PBEsol+DMFT gives A15 Cr₃Ge (-4.5% (111) biaxial strain) a computed band gap of 0.00 eV. In experiments on unstrained Cr3Ge (A15, Pm-3n), the band gap is 0 eV (a metal, no gap).
DFT-r2SCAN predicts that LaMg₃Rh (001) in P2₁/m (Mg termination above 2 Mg) has a surface energy of 0.72 J/m².